Crystal & Symmetry & Functional & Calculated excess of the optical onset over the energy gap [eV] & Direct absorption edge (α = 10 μm⁻¹) [eV] & Direct absorption coefficient at 589 nm [per μm] & Ideal solar cell efficiency for a 0.5 μm thick absorber with direct absorption only [%] \\
\hline
N6 Np3 P1 & Cmc2_1 & r2SCAN shifted to the HSE06 gap & 0.16 & 1.53 & 39 & 27.7 \\